Calculated properties

crystal & symmetry & case & functional & remark & result \\
\hline
La$_2$CuAu$_4$Al$_3$ & P$\bar{4}$m2, no. 115 & - & DFT (r2SCAN) & - & field gradient Vzz (La) -5.04 ×10²¹ V/m²; field gradient's asymmetry (La) 0.24; quadrupole coupling size (La) 25.1 MHz; highest NQR line (La) 5.35 MHz; field gradient Vzz (Cu) 4.63 ×10²¹ V/m²; field gradient's asymmetry (Cu) 0.00 \\
C$_{16}$H$_{12}$ClN$_3$S & P$\bar{1}$, no. 2 & - & r2SCAN+rVV10 & - & electrons per atom (filled shells, C 2p) 2.8; band centre from the valence band top (filled shells, C 2p) -5.01 eV; electrons per atom (filled shells, H 1s) 0.7; band centre from the valence band top (filled shells, H 1s) -5.75 eV; electrons per atom (filled shells, N 2p) 3.4; band centre from the valence band top (filled shells, N 2p) -3.90 eV \\
Pb$_2$Te$_2$O$_7$ & Cm, no. 8 & - & r2SCAN shifted to the HSE06 gap & - & onset of direct absorption at 1 per μm 3.71 eV; theoretical onset above band gap 0.22 eV; onset of direct absorption at 10 per μm 3.84 eV; direct absorption at 589 nm 0.00 per μm; efficiency of an ideal solar cell 0.5 μm thick by direct absorption 0.5 % \\
CuGaTe$_2$ & P3m1, no. 156 & - & r2SCAN with spin–orbit coupling & The undoped crystal's own electrons and holes change the coefficient by 10 μV/K or more up to 10²⁰ per cm³ at 300 K, up to 10²¹ at 600 K and up to 10²¹ at 900 K, and the second set's often at heavier doping and lower temperature too. Those values, of which some even have their sign reversed, hang on the overlap, and on giving electrons and holes the same relaxation time. r2SCAN can close a real gap & undoped carriers of each sign (300 K) 1.6e+20 per cm³; undoped carriers of each sign (600 K) 2.5e+20 per cm³; undoped carriers of each sign (900 K) 3.6e+20 per cm³ \\
PdSe$_2$S$_4$Br$_2$ & P$\bar{1}$, no. 2 & - & r2SCAN+rVV10 & - & theoretical band gap 1.32 eV \\
Cm(OH)$_3$ & P6$_3$/m, no. 176 & - & DFT (r2SCAN) & - & net moment 0.00 μB per formula unit \\
MnPtGeO$_6$ & P$\bar{3}$1c, no. 163 & - & hybrid DFT (HSE06) & - & sizes of the largest moments within atomic spheres (Mn) 2.71 μB \\
CaNiPaS$_4$ & P2$_1$/m, no. 11 & - & DFT (r2SCAN) & - & wavelength (dip in reflectance) 420 nm; reflectance (dip in reflectance) 23 % \\
SrAu$_3$Ge$_2$ & C2/m, no. 12 & - & DFT (r2SCAN) & - & resistivity times mean free path along worst axis 28.0 ×10⁻¹⁶ Ω m² \\
HfZnIn & P$\bar{6}$m2, no. 187 & - & DFT (r2SCAN) & - & absorption of a small sphere in water (400 to 700 nm) 12 μm²/μm³; absorption of a small sphere in water (700 to 1350 nm) 5.1 μm²/μm³ \\
Ti2FeCu & Fm-3m & - & DFT (r2SCAN) & - & states at the Fermi level per eV per atom of its element (Ti 3d) 0.82; states at the Fermi level per eV per atom of its element (Fe 3d) 0.38; states at the Fermi level per eV per atom of its element (Cu 3d) 0.17 \\
Ba$_2$ZnTeO$_6$ & R$\bar{3}$m, no. 166 & n-type carriers & r2SCAN with spin–orbit coupling & - & highest power factor over relaxation time (300 K) 2.7 ×10¹⁰ W/(m K² s); highest power factor over relaxation time (600 K) 7.6 ×10¹⁰ W/(m K² s); highest power factor over relaxation time (900 K) 13 ×10¹⁰ W/(m K² s) \\
FeAlO$_3$ & C2/m, no. 12 & - & r2SCAN+U & - & density 4.30 g/cm³ \\
CdHgZnSe$_3$ & Imm2, no. 44 & - & DFT (r2SCAN) & - & hole mass (harmonic mean over directions) 0.146 m_e \\
Ga$_2$AlCrS$_6$ & C2/c, no. 15 & - & hybrid DFT (HSE06) & - & theoretical least direct gap 2.36 eV \\
C6H11Cd2Cl5N2O3 & P-1 & - & r2SCAN+rVV10 & - & electrons per atom (filled shells, N 2p) 3.0; band centre from the valence band top (filled shells, N 2p) -5.78 eV; electrons per atom (filled shells, H 1s) 0.6; band centre from the valence band top (filled shells, H 1s) -5.83 eV; electrons per atom (filled shells, Cd 4d) 10; band centre from the valence band top (filled shells, Cd 4d) -6.32 eV \\